DFT results

crystal  symmetry  functional  remark  net magnetisation [μB per formula unit]
Ce2Sc2Si2O  No. 139  r2SCAN  -  3.60
LiVOF4  No. 2  r2SCAN  -  0.00
CaY3  No. 166  r2SCAN  -  0.00
Au8CrO4(AsO4)7  No. 5  r2SCAN  the magnetic order is undecided  1.00
CaMnWO6  No. 149  PBEsol  another spin order may be lower  3.00
Cs2Cu3MnF12  No. 166  r2SCAN+U  -  0.00
BaReO4  No. 88  r2SCAN  -  0.00
Hf3SiC2  P63/mmc  r2SCAN  -  0.00
Ca(N3)2  No. 70  r2SCAN  -  0.00
antiperovskite Mn4N  -  optB86b-vdW  -  11.54
CoNi  No. 129  LDA  -  2.19
YPd5Ga2  No. 139  r2SCAN  -  0.00
La2Zr2O7 pyrochlore  -  BEEF-vdW  -  0.00
ThCr2Si2-type SrCo2Si2  -  r2SCAN  -  0.00
PbNbF6  No. 12  r2SCAN  the magnetic order is undecided  1.00
MnTh3Sb2N3  No. 129  r2SCAN  -  0.00
PdIn14Ge6S28  No. 2  r2SCANh  -  0.00
Y2Be2SiO7  No. 113  LDA  -  0.00
BaMnO3  No. 164  OFR2  not the ground state  3.0
Be3Bi2P4  No. 2  r2SCAN+rVV10  -  0.00
Sc2OBr2  C2/m  r2SCAN+rVV10  -  0.00
Cr3GeP  P-421m  PBEsol  another spin order may be lower  0.92
ScCu2  No. 139  r2SCAN  -  0.00
Rb2Mn2FeO4  No. 15  PBE+U  -  0.00
Co2PtNi  No. 47  r2SCAN  another spin order may be lower  4.99
KCdAs  No. 129  r2SCAN+rVV10  -  0.00
Al(CN2)F  No. 47  HSE06  -  0.00
CoSc3O6  No. 146  r2SCAN+rVV10  -  0.00
In3AlAs4  P-43m  HSE06+D3  -  0.00
HfGaSn  No. 129  r2SCAN  -  0.00
C14 TaFe2  -  optB86b-vdW  -  0.44
CeScSi  No. 139  TM  -  1.33